Cu4URuV6O24 in P21/c by r2SCAN+U+rVV10 => unit cell volume 781.2 Å³, number of formula units Z 2
As4SeS2 in R-3m by r2SCAN+rVV10 => unit cell volume (hexagonal axes) 456.1 Å³, number of atoms in the cell 21
Ba4ZnIn in P4/mmm by PET-MAD-S 1.6 (machine-learned potential) => unit cell volume (Z = 1) 271.1 Å³
Cu3ZnAl2 in Imma by r²SCAN => unit cell volume 305.0 Å³, number of formula units Z 4
Ca3Rh4Ga4 in I-43m by r²SCAN => unit cell volume (22 atoms) 437.6 Å³
PbSn2S5 in Cmcm by r2SCAN+rVV10 => unit cell volume 735.7 Å³, number of atoms in the cell 32, volume per atom 22.99 Å³
YZrN2 in P4/mmm by r²SCAN => unit cell volume (4 atoms) 52.75 Å³
TaPtS2Se2 in Pm by rev-vdW-DF2 => unit cell volume 123.9 Å³, number of atoms in the cell 6
AgAuCdSiS4 in I-4 by r²SCAN => unit cell volume (Z = 2) 352.9 Å³
HfTi4C5 in R-3m by GFN1-xTB (tight binding) => unit cell volume (hexagonal axes) 306.9 Å³, number of formula units Z 3
Co8Pt in I4/mmm by EAM (force field) => unit cell volume (Z = 2) 205.9 Å³
LiAu2N in P4/mmm by LDA => unit cell volume (4 atoms) 67.02 Å³